DFT results

Calculations on tetragonal Ag₂BeSiTe₄ in I4̄ (temperature: 300) with Boltzmann equation in PET-OMat, on a structure that the potential relaxed and DFT didn't yield a MLIP-BTE fraction of phonon thermal conductivity arising from intermode tunneling at 300 K of 6.39 %, a fraction of the scattering of heat-carrying phonons arising from four-phonon (4ph) processes at 300 K in a Boltzmann transport calculation with a machine learning interatomic potential (MLIP) of 19.1 %, a phonon MFP at 50% of cumulative κL at 300 K from the Boltzmann transport equation with an MLIP of 47.2 nm, a κph(300 K) along a from Boltzmann transport with a machine-learned force field of 1.46 W/mK, a lattice thermal conductivity along the b axis at 300 K from the Boltzmann transport equation with a machine-learning potential of 1.46 W/mK and a lattice contribution to the c-axis thermal conductivity at 300 K from Boltzmann transport theory with a machine learning potential (MLP) of 1.33 W/mK.
Calculations on monoclinic YAl₃O₆ (yttrium aluminum oxide) in C2/m (temperature: 300, grain: 20) with Boltzmann equation in PET-MAD, on a structure that the potential relaxed and DFT didn't yield a MLIP-BTE fraction of phonon thermal conductivity arising from intermode tunneling at 300 K of 4.50 %, a fraction of the scattering of heat-carrying phonons arising from four-phonon (4ph) processes at 300 K in a Boltzmann transport calculation with a machine learning interatomic potential (MLIP) of 3.2 %, a phonon MFP at 50% of cumulative κL at 300 K from the Boltzmann transport equation with an MLIP of 14.4 nm, a κph(300 K) along a from Boltzmann transport with a machine-learned force field of 12.51 W/mK, a lattice thermal conductivity along the b axis at 300 K from the Boltzmann transport equation with a machine-learning potential of 13.66 W/mK and a lattice contribution to the c-axis thermal conductivity at 300 K from Boltzmann transport theory with a machine learning potential (MLP) of 11.00 W/mK.
With Boltzmann equation in PET-MAD, on a structure that the potential relaxed and DFT didn't, we obtain for Hg3TeO6 in Ia-3 (temperature: 300) a MLIP-BTE fraction of phonon thermal conductivity arising from intermode tunneling at 300 K of 20.00 %, a fraction of the scattering of heat-carrying phonons arising from four-phonon (4ph) processes at 300 K in a Boltzmann transport calculation with a machine learning interatomic potential (MLIP) of 7.0 %, a phonon MFP at 50% of cumulative κL at 300 K from the Boltzmann transport equation with an MLIP of 52.7 nm, a κph(300 K) along a from Boltzmann transport with a machine-learned force field of 1.70 W/mK, a lattice thermal conductivity along the b axis at 300 K from the Boltzmann transport equation with a machine-learning potential of 1.70 W/mK and a lattice contribution to the c-axis thermal conductivity at 300 K from Boltzmann transport theory with a machine learning potential (MLP) of 1.70 W/mK.
With Boltzmann equation in PET-MAD, on a structure that the potential relaxed and DFT didn't, we obtain for cubic CdZn₃S₄ (cadmium zinc sulfide) in P4̄3m (temperature: 300) a MLIP-BTE fraction of phonon thermal conductivity arising from intermode tunneling at 300 K of 1.53 %, a fraction of the scattering of heat-carrying phonons arising from four-phonon (4ph) processes at 300 K in a Boltzmann transport calculation with a machine learning interatomic potential (MLIP) of 19.0 %, a phonon MFP at 50% of cumulative κL at 300 K from the Boltzmann transport equation with an MLIP of 207.5 nm, a κph(300 K) along a from Boltzmann transport with a machine-learned force field of 13.83 W/mK, a lattice thermal conductivity along the b axis at 300 K from the Boltzmann transport equation with a machine-learning potential of 13.83 W/mK and a lattice contribution to the c-axis thermal conductivity at 300 K from Boltzmann transport theory with a machine learning potential (MLP) of 13.83 W/mK.